Computed values

r2SCAN run on Al2 Pd5 Si1 in No. 55, B interstitial finished: interstitial boron binding energy = -1.73 eV, excess volume of the cell with one added B atom over the pristine cell = 14.5 Å3, change in the cell's net magnetic moment due to a single boron interstitial = 0.00 μB